r2SCAN+rVV10 with HSE06 band edges run on tetragonal BaTiO3(100)/InSe(0001) (P6_3/mmc) junction finished: valence band offset E_v(film) − E_v(substrate) = -1.55 eV, conduction band offset E_c(film) − E_c(substrate) = 0.617 eV
r2SCAN+rVV10 with HSE06 band edges run on AgAlS2(101)/K2MgH4(001) junction finished: valence band offset E_v(film) − E_v(substrate) = -0.13 eV, conduction band offset E_c(film) − E_c(substrate) = -1.54 eV
r2SCAN+rVV10 with HSE06 band edges run on KN3(001)/PbSe(100) junction finished: valence band offset E_v(film) − E_v(substrate) = -2.49 eV
HSE run on CdGeAs2(110)/AlInAs2(112) [zincblende (110)] junction, lattice match 3 (remark: not checked against measurements) finished: valence band offset E_v(film) − E_v(substrate) = 0.21 eV, conduction band offset E_c(film) − E_c(substrate) = -0.74 eV
r2SCAN+rVV10 with HSE06 band edges run on cubic GaN(110)/TlF(100) junction finished: valence band offset E_v(film) − E_v(substrate) = 0.323 eV, conduction band offset E_c(film) − E_c(substrate) = -0.168 eV
r2SCAN+rVV10 with HSE06 band edges run on Cu3NbSe4(110)/ilmenite-type CaSnO3(10-14) junction finished: valence band offset E_v(film) − E_v(substrate) = 2.41 eV, conduction band offset E_c(film) − E_c(substrate) = -0.246 eV
r2SCAN+rVV10 with HSE06 band edges run on Fm-3m RbI(100) on P63/mmc MoS2(0001) finished: valence band offset E_v(film) − E_v(substrate) = -0.299 eV, conduction band offset E_c(film) − E_c(substrate) = 2.86 eV
r2SCAN+rVV10 with dielectric-dependent hybrid r2SCAN band edges run on AgAlTe2(110)/cubic CdSe(110) junction (remark: not checked against measurements) finished: valence band offset E_v(film) − E_v(substrate) = 0.82 eV, conduction band offset E_c(film) − E_c(substrate) = 1.35 eV
r2SCAN+rVV10 with HSE06 band edges run on BaF2(111)/KPrO2(0001) junction (remark: 4f levels left out) finished: valence band offset E_v(film) − E_v(substrate) = -6.26 eV, conduction band offset E_c(film) − E_c(substrate) = -2.44 eV
r2SCAN+rVV10 with HSE06 band edges run on SrCuAs(0001)/BaMg2Bi2(0001) junction finished: valence band offset E_v(film) − E_v(substrate) = -0.471 eV, conduction band offset E_c(film) − E_c(substrate) = -0.517 eV
r2SCAN+rVV10 with HSE06 band edges run on Ag2MoO4(110)/BP(110) junction finished: valence band offset E_v(film) − E_v(substrate) = -0.508 eV, conduction band offset E_c(film) − E_c(substrate) = 1.04 eV
r2SCAN+rVV10 with HSE06 band edges run on Pnma Sr3SiO(010) on I4/mcm Ba3SiO5(001) finished: valence band offset E_v(film) − E_v(substrate) = 3.52 eV, conduction band offset E_c(film) − E_c(substrate) = -0.74 eV
r2SCAN+rVV10 with HSE06 band edges run on Pmn21 AgCd2GaS4(100) on Pn-3m SiC2N4(100) finished: valence band offset E_v(film) − E_v(substrate) = 0.73 eV, conduction band offset E_c(film) − E_c(substrate) = -2.61 eV
r2SCAN+rVV10 with HSE06 band edges run on orthorhombic BaTiO3(010)/FeAs2(101) junction finished: valence band offset E_v(film) − E_v(substrate) = -2.78 eV, conduction band offset E_c(film) − E_c(substrate) = -0.592 eV
r2SCAN+rVV10 with HSE06 band edges run on KLaTe2(01-12)/SrCuAs(11-20) junction finished: valence band offset E_v(film) − E_v(substrate) = -1.15 eV, conduction band offset E_c(film) − E_c(substrate) = 0.28 eV
r2SCAN+rVV10 with HSE06 band edges run on BiOCl(001)/CaTiO3(010) junction finished: valence band offset E_v(film) − E_v(substrate) = -1.33 eV, conduction band offset E_c(film) − E_c(substrate) = -1.89 eV
r2SCAN+rVV10 with HSE06 band edges run on BaO2(001)/Ta3N5(110) junction finished: valence band offset E_v(film) − E_v(substrate) = -0.608 eV, conduction band offset E_c(film) − E_c(substrate) = 1.01 eV
r2SCAN+rVV10 with HSE06 band edges run on ZnAl2Se4(100)/RbBr(100) junction finished: valence band offset E_v(film) − E_v(substrate) = -0.73 eV, conduction band offset E_c(film) − E_c(substrate) = -2.86 eV
r2SCAN+rVV10 with HSE06 band edges run on LaRhO3(100)/cubic GaN(110) junction finished: valence band offset E_v(film) − E_v(substrate) = 0.18 eV, conduction band offset E_c(film) − E_c(substrate) = -0.68 eV
r2SCAN+rVV10 with dielectric-dependent hybrid r2SCAN band edges run on P-4m2 AlGaAs2(112) [zincblende (110)] on I-42d CuGaSe2(110), fit 2 (remark: not checked against measurements) finished: valence band offset E_v(film) − E_v(substrate) = -0.03 eV, conduction band offset E_c(film) − E_c(substrate) = 0.51 eV
r2SCAN+rVV10 with HSE06 band edges run on ZnF2(101)/CaGeN2(100) junction, lattice match 2 finished: valence band offset E_v(film) − E_v(substrate) = -2.81 eV, conduction band offset E_c(film) − E_c(substrate) = -0.668 eV
r2SCAN+rVV10 with HSE06 band edges run on CuInS2(110)/Li3Sb(110) junction finished: valence band offset E_v(film) − E_v(substrate) = -1.16 eV, conduction band offset E_c(film) − E_c(substrate) = -1.00 eV
r2SCAN+rVV10 with HSE06 band edges run on MgO(100)/AuI(001) junction finished: valence band offset E_v(film) − E_v(substrate) = -1.45 eV, conduction band offset E_c(film) − E_c(substrate) = 3.15 eV
r2SCAN+rVV10 with HSE06 band edges run on LaCuOS(001)/ZrSe2(0001) junction finished: valence band offset E_v(film) − E_v(substrate) = 0.0677 eV, conduction band offset E_c(film) − E_c(substrate) = 2.08 eV